{"compound": "Cs4 F5 K1", "space_group": "I4/m", "method": "r2SCAN", "unit cell volume [Å³]": 510.2, "number of formula units Z": 2}